Calculated properties

rhombohedral BaK₂Na₂Sb₂ (R3̄m), element: Ba | r²SCAN+rVV10, harmonic, at constant volume | harmonic phonon specific heat Cph at 298 K using the r2SCAN functional 170.1 J/(mol K)
orthorhombic AgBa₂Pt (Amm2) | r²SCAN, harmonic, at constant volume | harmonic phonon specific heat Cph at 298 K using the r2SCAN functional 98.8 J/(mol K)
triclinic O₇Se₃Zn₂ (P1) | r²SCAN+rVV10, harmonic, at constant volume | harmonic phonon specific heat Cph at 298 K using the r2SCAN functional 233 J/(mol K)
tetragonal CoH₅K₂ (P4/mmm) | r²SCAN, harmonic, at constant volume | harmonic phonon specific heat Cph at 298 K using the r2SCAN functional 103.2 J/(mol K)
rhombohedral AlO₆SbSr₂ (R3̄), element: Sb | r²SCAN, harmonic, at constant volume | harmonic phonon specific heat Cph at 298 K using the r2SCAN functional 193 J/(mol K)
Pd2GaSn (P63/mmc) | r²SCAN, harmonic, at constant volume | harmonic phonon specific heat Cph at 298 K using the r2SCAN functional 96.4 J/(mol K)
LiTlMgTe2 (I-4m2), element: Tl | r²SCAN+rVV10, harmonic, at constant volume | harmonic phonon specific heat Cph at 298 K using the r2SCAN functional 117.0 J/(mol K)
wurtzite AlN (P63mc) | r²SCAN, harmonic, at constant volume | harmonic phonon specific heat Cph at 298 K using the r2SCAN functional 29.6 J/(mol K); vs experiment: heat capacity = 30.1 J/(mol K) (wurtzite, 298 K)
trigonal Be₃Co₂Ni (P3̄m1) | r²SCAN, harmonic, at constant volume | harmonic phonon specific heat Cph at 298 K using the r2SCAN functional 113.4 J/(mol K)
tetragonal B₂Co₂Th (I4/mmm) | r²SCAN, harmonic, at constant volume | harmonic phonon specific heat Cph at 298 K using the r2SCAN functional 98.5 J/(mol K)
monoclinic Cl₂Pd (C2/m) | r²SCAN+rVV10, harmonic, at constant volume | harmonic phonon specific heat Cph at 298 K using the r2SCAN functional 68.7 J/(mol K); vs experiment: Cl2Pd (phase not stated): heat capacity = 75.3 J/(mol K) (298.15 K)
orthorhombic LiSbYb (Pnma) | r²SCAN, harmonic, at constant volume | harmonic phonon specific heat Cph at 298 K using the r2SCAN functional 69.3 J/(mol K)
LiSr2Mg2N3 (P3m1) | r²SCAN+rVV10, harmonic, at constant volume | harmonic phonon specific heat Cph at 298 K using the r2SCAN functional 162.4 J/(mol K)
rhombohedral LaNaTe₂ (R3̄m), element: Na | r²SCAN, harmonic, at constant volume | harmonic phonon specific heat Cph at 298 K using the r2SCAN functional 97.6 J/(mol K)
tetragonal H₄Hf₁₇Pd₁₇Sn₁₆ (I4̄), element: Sn | r²SCAN, harmonic, at constant volume | harmonic phonon specific heat Cph at 298 K using the r2SCAN functional 1242 J/(mol K)
rhombohedral F₁₂Mg₄Na₃Rb (R3) | r²SCAN, harmonic, at constant volume | harmonic phonon specific heat Cph at 298 K using the r2SCAN functional 426 J/(mol K)
cubic Ni₃Sb₄Th₃ (I4̄3d), element: Sb | r²SCAN+rVV10, harmonic, at constant volume | harmonic phonon specific heat Cph at 298 K using the r2SCAN functional 241 J/(mol K)
Nd₂O₇Pb₂ pyrochlore, element: Nd | r²SCAN, harmonic, at constant volume | harmonic phonon specific heat Cph at 298 K using the r2SCAN functional 227 J/(mol K)
hexagonal CuScSn (P6₃mc), element: Sn | r²SCAN, harmonic, at constant volume | harmonic phonon specific heat Cph at 298 K using the r2SCAN functional 70.8 J/(mol K)
tetragonal H₄LiTa (I4₁/amd), element: H | r²SCAN, harmonic, at constant volume | harmonic phonon specific heat Cph at 298 K using the r2SCAN functional 60.0 J/(mol K)
orthorhombic Al₂O₃ (Cmc2₁) | r²SCAN, harmonic, at constant volume | harmonic phonon specific heat Cph at 298 K using the r2SCAN functional 79.5 J/(mol K); vs experiment: Al2O3 (α (corundum), R-3c): heat capacity = 78.99 J/(mol K) (298 K)
monoclinic NaNi₂O₄Zn (C2/m) | r²SCAN, harmonic, at constant volume | harmonic phonon specific heat Cph at 298 K using the r2SCAN functional 160.0 J/(mol K)
rhombohedral B₂Mg₃O₄V₂ (R3̄m) | r²SCAN, harmonic, at constant volume | harmonic phonon specific heat Cph at 298 K using the r2SCAN functional 194 J/(mol K)
half-Heusler CdLiSb | r²SCAN+rVV10, harmonic, at constant volume | harmonic phonon specific heat Cph at 298 K using the r2SCAN functional 70.8 J/(mol K)
tetragonal BiSbTh₂ (P4/mmm) | r²SCAN, harmonic, at constant volume | harmonic phonon specific heat Cph at 298 K using the r2SCAN functional 98.0 J/(mol K)
monoclinic AlO₄Sb (P2/c) | r²SCAN, harmonic, at constant volume | harmonic phonon specific heat Cph at 298 K using the r2SCAN functional 100.8 J/(mol K)
FrAlHBr3 (P21/c) | r²SCAN+rVV10, harmonic, at constant volume | harmonic phonon specific heat Cph at 298 K using the r2SCAN functional 126.6 J/(mol K)
ThTe (Pm-3m) | r²SCAN, harmonic, at constant volume | harmonic phonon specific heat Cph at 298 K using the r2SCAN functional 49.0 J/(mol K)
delafossite CuInO₂ | r²SCAN, harmonic, at constant volume | harmonic phonon specific heat Cph at 298 K using the r2SCAN functional 80.0 J/(mol K)
Li3LaSb2 (P-3m1) | r²SCAN, harmonic, at constant volume | harmonic phonon specific heat Cph at 298 K using the r2SCAN functional 136.8 J/(mol K)
rhombohedral BaO₃Ti | r²SCAN, harmonic, at constant volume | harmonic phonon specific heat Cph at 298 K using the r2SCAN functional 100.0 J/(mol K); vs experiment: BaO3Ti (P4mm): heat capacity = 102.5 J/(mol K) (298 K)
tetragonal GeHf₃O₈ (I4̄2m) | r²SCAN, harmonic, at constant volume | harmonic phonon specific heat Cph at 298 K using the r2SCAN functional 220 J/(mol K)